Computed values

Calculations on Mg₃Pd₂Zn₉ [Immm] with DFT (r2SCAN) yield an unscreened plasma frequency of 5.86 eV, an rms electron group velocity at EF of 8.03 ×10⁵ m/s, a resistivity–mean free path product (ρλ) of 12.6 ×10⁻¹⁶ Ω m², a min. plasma freq. of 5.03 eV, a max. plasma freq. of 6.75 eV and a best-axis ρλ of 10.1 ×10⁻¹⁶ Ω m². Calculations on PbGe [Imm2] (with the lattice vectors of SnGe) with DFT-PBEsol yield a N(E) within ~0.2 eV of EF of 0.122 states/eV per atom. Calculations on La₂RhAuZn [P2₁/m] with DFT (r2SCAN) yield an average volume per atom of 24 Å³ per atom. Calculations on La₂ScInO₆ [P2₁/c] with DFT (r2SCAN) yield an E_above_hull of 0.0 meV per atom, an atomization energy per atom of 6.45 eV/atom and a volumetric mass density of 6.47 g/cm^3. With r²SCAN+U, we obtain for MgNi₂O₄ [C2/m] an elastic modulus c11 of 298 GPa, an elastic modulus c12 of 139 GPa, an elastic modulus c13 of 110 GPa, an elastic modulus c22 of 278 GPa, an elastic modulus c23 of 121 GPa and an elastic modulus c33 of 314 GPa. With r²SCAN+rVV10, we obtain for spinel NiRh₂S₄ an average volume per atom of 16 Å³ per atom. Calculations on a vacant F site in Ba₃Al₂F₁₂ [Pnnm] (on the 4g position, fractional coordinates 0.04, 0.86, 0) with DD-RSH-CAM yield a trap level Et − Ev (+/0) of 9.76 eV, a trap depth Ec − Et (+/0) of 3.24 eV, a trap level Et − Ev (0/−) of 11.16 eV and a trap depth Ec − Et (0/−) of 1.83 eV. With DFT (r2SCAN), we obtain for SrPt2Au4 [I4/mmm] a theoretical band-gap energy (incl. SOC) of 0.00 eV. Calculations on V₂MoZn [P4/mmm] with DFT (r2SCAN) yield an average QTAIM charge of V of 0.71 e, an average QTAIM charge of Mo of -0.70 e and an average QTAIM charge of Zn of -0.71 e. Calculations on Li₃La₃Pd₂PtSi₃ [Imm2] with DFT-PBEsol yield an E_form of -0.6 eV/atom. With DFT (r2SCAN), we obtain for Zr₂N [P3̄m1] a Zr magnetic moment of 0.08 Bohr magnetons. With PET-OMAD-S (machine-learned potential), we obtain for Sc₃ZnGa₂ [P4/mmm] an incompressibility of 81 GPa.